{"formula": "AgIrY2C", "sg": "P4/mmm, #123", "xc": "DFT (r2SCAN)", "unscreened plasma frequency [eV]": 3.95, "square root of the mean-square Fermi velocity [×10⁵ m/s]": 6.43, "ρ·λ [×10⁻¹⁶ Ω m²]": 20.8, "minimum plasma energy ħω_p [eV]": 3.83, "highest plasma frequency ωp in any direction [eV]": 4.16, "resistivity–mean free path product along the best axis [×10⁻¹⁶ Ω m²]": 18.4}
{"formula": "HgCdS2", "sg": "Pnma", "xc": "r²SCAN+rVV10", "energy above the hull (EAH) [meV atom⁻¹]": 92, "cohesive energy [eV/atom]": 2.48, "crystallographic density Dx [g/cm^3]": 6.51, "formation energy per atom including spin-orbit coupling [eV/atom]": -0.425}
{"formula": "BaAgCuBr5", "sg": "C2/c", "xc": "r²SCAN+U+rVV10", "silver 4d density of states at the Fermi energy per eV per silver atom": 0.46, "barium 5d density of states at the Fermi energy per eV per barium atom": 0.022, "copper 3d density of states at the Fermi energy per eV per copper atom": 0.65, "bromine 4p density of states at the Fermi energy per eV per bromine atom": 0.33}
{"formula": "BeCdPb2S4", "sg": "P3m1, #156", "xc": "PET-OMat-S (machine-learned potential)", "lowest zone-center optical phonon frequency (negative if imaginary) [cm-1]": -39.82}
{"formula": "Na2CdSnS4", "sg": "I-4", "case": "holes", "xc": "HSE06 with spin–orbit coupling", "thermoelectric power at room temperature and a carrier density of 1e+18 cm⁻³ [μV/K]": 483, "thermoelectric power at room temperature and a carrier density of 1e+19 cm⁻³ [μV/K]": 290, "thermoelectric power at room temperature and a carrier density of 1e+20 cm⁻³ [μV/K]": 129, "thermoelectric power at room temperature and a carrier density of 1e+21 cm⁻³ [μV/K]": 69}
{"formula": "IrRh2", "sg": "P-3m1, #164", "xc": "DFT (r2SCAN)", "ρλ along the worst axis [×10⁻¹⁶ Ω m²]": 4.56}
{"formula": "SrSn2Br6·5H2O", "sg": "C2/c, #15", "xc": "r²SCAN+rVV10 shifted to the HSE06 gap", "photon energy hν at the 1 per micron onset of direct absorption [eV]": 4.13, "calculated absorption onset relative to the band gap [eV]": 0.08, "photon energy hν at the 10 per micron onset of direct absorption [eV]": 4.20, "direct absorption coefficient at 589 nm [per μm]": 0.00, "limiting efficiency of a 0.5-micrometre-thick solar cell based on the direct absorption spectrum [%]": 0.0}
{"formula": "Th2O9P2", "sg": "Cmce, #64", "xc": "DFT (r2SCAN)", "√⟨u²⟩ per Cartesian component for Th at 0 K [Å]": 0.028, "√⟨u²⟩ per Cartesian component for P at 0 K [Å]": 0.039, "√⟨u²⟩ per Cartesian component for O at 0 K [Å]": 0.065}
{"formula": "SCl2", "sg": "P212121, #19", "xc": "r²SCAN+rVV10", "elastic constant C11 [GPa]": 15.6, "elastic constant C12 [GPa]": 6.3, "elastic constant C13 [GPa]": 9.0, "elastic constant C22 [GPa]": 23.4, "elastic constant C23 [GPa]": 6.8, "elastic constant C33 [GPa]": 22.2}
{"formula": "Sb(01-15)/SrCaSi(001) junction", "xc": "r²SCAN+rVV10", "shortest film–substrate distance [Å]": 2.59, "interfacial dipole energy [eV]": 1.85}
{"formula": "Co2ScSi3", "sg": "C2/m, #12", "xc": "DFT (r2SCAN)", "Sc 3d orbital occupancy per atom": 1.9, "centre of gravity of the occupied Sc 3d states with respect to the Fermi energy [eV]": -2.38, "Co 3d orbital occupancy per atom": 8.1, "centre of gravity of the occupied Co 3d states with respect to the Fermi energy [eV]": -2.10, "Si 3p orbital occupancy per atom": 2.9, "centre of gravity of the occupied Si 3p states with respect to the Fermi energy [eV]": -4.49}
{"formula": "Cr3LiCs2F12", "sg": "R-3m, #166", "xc": "r²SCAN+U", "B0 [GPa]": 50}
{"formula": "BaSiO3", "sg": "R-3m", "xc": "HSE06+BSE", "n(589 nm) with excitonic effects": 1.974, "experiment": "BaSiO3 (P212121): refractive index 1.67"}
{"formula": "Ba4AsCl5", "sg": "Immm, #71", "case": "at the lattice parameters of Ba4AsBr5", "xc": "hybrid DFT (HSE06)", "calculated smallest direct gap [eV]": 2.428}
{"formula": "film of Ru2Si(001) on Cu2SiSe3(010)", "xc": "r²SCAN+rVV10 with HSE06 band edges", "remark": "this method failed a lab check: a barrier's change between two metals on one substrate", "Schottky barrier height for electrons [eV]": 0.696, "Schottky barrier height for holes [eV]": 0.717}
{"formula": "ScSF", "sg": "P4/nmm, #129", "xc": "DFT (PBEsol)", "formation energy from the elements [eV/atom]": -2.80}
{"formula": "IrSc3", "sg": "Cmcm, #63", "xc": "optB86b-vdW", "crystallographic density Dx [g/cm^3]": 6.53, "ΔE vs. competing phases [meV atom⁻¹]": 62, "density of states at the Fermi level [per eV per atom]": 1.04}
{"formula": "BaSr2As2", "sg": "P-3m1", "case": "interstitial Ba", "xc": "r²SCAN+rVV10 with HSE06 band edges", "remark": "further charges may be stable", "(+/2+) double donor level above the valence band [eV]": 1.84, "(+/2+) double donor level below the conduction band [eV]": 0.18, "(0/+) donor level above the valence band [eV]": 1.98, "(0/+) donor level below the conduction band [eV]": 0.04}
{"formula": "Fe2LaBa2O7", "sg": "I4/mmm, #139", "xc": "r²SCAN+U", "transport spin polarization [%]": 100}
{"formula": "PtFeRe", "sg": "P3m1, #156", "xc": "DFT (LDA)", "remark": "not the ground state", "density of states within about 0.2 eV of the Fermi energy [states/eV per atom]": 1.108, "average band velocity magnitude at EF [10⁵ m/s]": 3.673, "largest atomic spin magnetic moment [Bohr magnetons]": 0.000}
{"formula": "Bi3Ni4La4Sb5", "sg": "P-4m2, #115", "xc": "r²SCAN+rVV10", "absorptive part ε2 of the interband dielectric function averaged from 800 to 2500 nm": 30}
{"formula": "AlZn", "sg": "R-3m, #166", "case": "(0001) surface", "xc": "RPBE", "H adsorption energy (RPBE) [eV]": 0.55, "O adsorption energy (RPBE) [eV]": 0.32, "ΔE_H* − ΔE_O* (RPBE) [eV]": 0.22}
{"formula": "Co8LaCa3P8", "sg": "P4/mmm, #123", "xc": "r²SCAN with spin–orbit coupling", "spin magnetisation [T]": 0.23}
{"formula": "Cu2Sr3Sb4", "sg": "C2/m, #12", "xc": "r²SCAN+rVV10", "ε1 at 633 nm": 2.6, "optical dielectric constant (imaginary part, 633 nm)": 14}
{"formula": "RhRuYGe2", "sg": "I-4m2, #119", "xc": "DFT (r2SCAN)", "ratio of absorption cross-section to particle volume for a small sphere suspended in water at wavelengths of 400 to 700 nm [μm²/μm³]": 18, "ratio of absorption cross-section to particle volume for a small sphere suspended in water at wavelengths of 700 to 1350 nm [μm²/μm³]": 6.9}
{"formula": "SrSnP2O8", "sg": "C2/c, #15", "case": "interstitial oxygen", "xc": "r²SCAN with HSE06 band edges", "unpaired-spin count for q = +2": 0.00, "unpaired-spin count for q = +1": 1, "unpaired-spin count for q = 0": 0.00, "unpaired-spin count for q = -1": 1, "unpaired-spin count for q = -2": 0.00}
{"formula": "Al2MgLa2", "sg": "Cmmm, #65", "xc": "DFT (r2SCAN)", "mean Bader atomic volume of lanthanum [Å3]": 27.6, "mean Bader atomic volume of magnesium [Å3]": 26.1, "mean Bader atomic volume of aluminum [Å3]": 28.8}
{"formula": "BaInSn6", "sg": "Amm2", "xc": "DFT (r2SCAN)", "reflectivity for light of wavelength 450 nm [%]": 69, "reflectivity for light of wavelength 550 nm [%]": 71, "reflectivity for light of wavelength 633 nm [%]": 72, "reflectivity for light of wavelength 650 nm [%]": 73}
{"formula": "MnB2", "sg": "P6/mmm, #191", "xc": "DFT (LDA)", "remark": "not the ground state", "density of states within about 0.4 eV of the Fermi energy [states/eV per atom]": 0.383, "spin polarization around the Fermi energy [%]": -5.30, "largest atomic spin magnetic moment [Bohr magnetons]": 1.574, "magneto-crystalline anisotropy energy per atom (positive values indicate an easy axis) [meV atom⁻¹]": -0.110, "magnetocrystalline anisotropy energy density (positive for an easy axis) [MJ/m³]": -2.478, "local orbital moment on the most magnetic species [Bohr magnetons]": -0.001, "experiment": "ordered moment 2.6 μB (for Mn, 77 K)"}
{"formula": "Ca5SSe4", "sg": "Immm, #71", "xc": "DFT (r2SCAN)", "remark": "doubtful", "me* [m₀]": 0.40}
{"formula": "Ba3LaTa3O12", "sg": "R3m", "xc": "DFT (r2SCAN)", "remark": "signs depend on the cell's orientation", "second-order non-linear optical coefficient d22 [pm/V]": -2.39, "second-order non-linear optical coefficient d33 [pm/V]": 0.50, "second-order non-linear optical coefficient d31 [pm/V]": -0.19}
{"formula": "CaLaGa3OS6", "sg": "P21", "xc": "DFT (r2SCAN)", "calculated Eg (direct) [eV]": 3.16}